Simulation summary

## hexagonal ScCo₃Ga₂ in P6/mmm, hexagonal
DFT (r2SCAN) results
mean Bader basin volume V_Bader of Sc: 11.5 Å^3
mean Bader basin volume V_Bader of Co: 14.2 Å^3
mean Bader basin volume V_Bader of Ga: 15.1 Å^3